Simulation summary

At the r²SCAN level, Fe₂Se₃S in #6 (at 300 K) shows an a-axis lattice thermal conductivity of a single 100 nm grain of 12 W/m-K, an intragrain lattice thermal conductivity along b for a grain size of 100 nm of 18 W/m-K and a phonon thermal conductivity in the c direction inside one 100 nm grain of 12 W/m-K.
According to r2SCAN+rVV10, AuSb₂ in #164 has a volume-normalized absorption cross section of a small nanosphere in water (400–700 nm) of 5.2 μm²/μm³ and a volume-normalized absorption cross section of a small nanosphere in water (700–1350 nm) of 1.5 μm²/μm³.
At the GGA-PBEsol level, CsPbI₃ in #63 shows a photon energy at which the absorption coefficient reaches 10 μm⁻¹ of 2.518 eV, an optical reflectivity at a wavelength of 589 nm of 22.87 %, a n at 589 nm of 2.833, a 589 nm extinction coefficient of 0.003, a n at 193 nm of 1.824 and a 193 nm extinction coefficient of 1.232. In the lab, CsPbI3 (phase not stated) shows a refractive index of 2.46 (at 435 nm).
According to r2SCAN+rVV10, amorphous Sn40In28Al25Ga7 oxide (remark: a learned potential made the glass) has a density d of 5.97 g/cc.
According to r²SCAN, LiAuF₅ in #2 has an average Bader volume of Li of 3.1 Å³, an average Bader volume of Au of 15.2 Å³ and an average Bader volume of F of 15.4 Å³.
According to r2SCAN with spin–orbit coupling, hole carriers in Ga₄As₃P in #215 has a maximum power factor divided by relaxation time at 300 K of 9.2 ×10¹⁰ W/(m K² s), a maximum power factor divided by relaxation time at 600 K of 33 ×10¹⁰ W/(m K² s) and a maximum power factor divided by relaxation time at 900 K of 65 ×10¹⁰ W/(m K² s).
According to sX-LDA, RbLaSnBr₆ in #149 (+2% biaxial strain in the (11-20) plane, other dimensions held) has a calculated lowest direct bandgap of 3.975 eV.
According to r²SCAN, BaPt₂ZnGa in #119 has a real part of the dielectric function at 633 nm of -5.5 and an imaginary relative permittivity (2nk) at 633 nm of 14.
At the r²SCAN level, CaSc₂SnO₆ in #146 shows an electron effective mass m* of 0.59 m0.
At the PBEsol+DMFT level, TaNiP in #187 (on the lattice of HfNiP) shows a largest persistent d-electron local moment in the paramagnet of 0.000 μ_B, a largest instantaneous d-electron local moment of 0.992 μ_B and a quasiparticle mass enhancement of 1.062.
At the r2SCAN+rVV10 level, CaLaAgTe₃ in #11 shows a F_vib(50 K) of 18 meV atom⁻¹, a F_vib(100 K) of 11 meV atom⁻¹, a F_vib(200 K) of -18 meV atom⁻¹, a F_vib(298 K) of -58 meV atom⁻¹, a F_vib(600 K) of -227 meV atom⁻¹ and a F_vib(1000 K) of -511 meV atom⁻¹.
At the r2SCAN with spin–orbit coupling level, hole carriers in CsTcO₄ in #62 (remark: The holes are so heavy that they may hop rather than move in bands, which the calculation assumes) shows a maximum power factor divided by relaxation time at 300 K of 6.4 ×10¹⁰ W/(m K² s), a maximum power factor divided by relaxation time at 600 K of 6.4 ×10¹⁰ W/(m K² s) and a maximum power factor divided by relaxation time at 900 K of 6.0 ×10¹⁰ W/(m K² s).
At the GGA-PBEsol level, Fe₂RuZn₃ in #123 shows a near-Fermi-level density of states (DOS, window half-width ≈ 0.2 eV) of 0.715 states/eV per atom, a spin polarization near the Fermi level of -48.90 %, an elastic stiffness constant C11 of 156.0 GPa, an elastic stiffness constant C12 of 175.8 GPa, an elastic stiffness constant C13 of 142.2 GPa and an elastic stiffness constant C33 of 257.2 GPa.
According to r²SCAN, Sc₂Co₃Pt in #194 has a R at λ = 450 nm of 56 %, a R at λ = 550 nm of 56 %, a R at λ = 633 nm of 60 % and a R at λ = 650 nm of 60 %.
At the r2SCAN+rVV10 level, TlCu(SeO₄)(OH) in #11 shows an ω_max of 3649 cm⁻¹, a highest zone-center longitudinal optical phonon frequency of 3646 cm⁻¹, a phonon band centre of 486 cm⁻¹, an equivalent Debye temperature for the first phonon frequency moment of 933 K, a widest gap in the phonon density of states of 2691 cm⁻¹ and a zero-point vibrational energy of 90.4 meV atom⁻¹.
At the DD-RSH-CAM with spin-orbit coupling level, CdZnSi₂As₄ in #82 shows a calculated difference between the lowest direct and fundamental band gaps (E_dir − E_g) in DD-RSH-CAM of 0.00 eV.
At the GGA-PBEsol level, SrCa2Al in P4mm shows a lowest optical phonon frequency at Γ (imaginary shown as negative) of 87.70 cm⁻¹, an ab-plane electron-phonon resistivity at 300 K of 36.41 μΩ cm, a phonon-induced electrical resistivity in the c direction at 300 K of 37.42 μΩ cm, a λ_ep of 0.390 and an electron mean free path at 300 K of 6.558 nm.
According to r2SCAN+rVV10, AgRe2O8 in P-1 has a mean net atomic charge of Ag from Bader analysis of 1.23 e, a mean net atomic charge of Re from Bader analysis of 2.94 e and a mean net atomic charge of O from Bader analysis of -0.89 e.
According to r2SCAN+rVV10, amorphous Ti65Al35 oxide (remark: a learned potential made the glass) has a harmonic phonon specific heat at 500 K of 0.870 kJ/(kg K) and a harmonic phonon specific heat at 600 K of 0.908 kJ/(kg K).
At the r²SCAN level, Ti₆Fe₅Co in #65 shows a nearest-neighbour Ti–Fe distance of 2.55 angstrom and a nearest-neighbour Ti–Co distance of 2.56 angstrom.
According to r2SCAN with HSE06 band edges, N on O's site in Lu2Si2O7 in C2/m (site 2c at 0 0 0.5) has a donor level (0/1+) above E_v of 1.42 eV, a donor level (0/1+) below E_c of 5.12 eV, an acceptor level (1−/0) above E_v of 2.87 eV and an acceptor level (1−/0) below E_c of 3.67 eV.
According to HSE06+D3, NbSeSI2 in P-1 has an a of 6.889 angstrom, a b-axis lattice constant of 6.904 angstrom, a unit-cell parameter c of 7.997 angstrom, a ρ_calc of 5.090 g/cc, an average distance from each atom to its closest neighbor of 2.528 angstrom and a mean interlayer distance of 7.122 angstrom.
At the rigid-ion Morse (force field) level, two-layer pseudowollastonite (CaSiO3) in C2/c (-1% biaxial strain in the (001) plane) shows a strain energy E_s of 0.566 meV atom⁻¹ and a mean in-plane stress (negative in compression) of -0.714 GPa.
At the r²SCAN level, Cs₄AsS₅ in #12 shows a ρ_calc of 3.45 g/cc, an E_compound − E_competing phases of 25 meV atom⁻¹ and an atomization energy per atom of 3.10 eV atom⁻¹.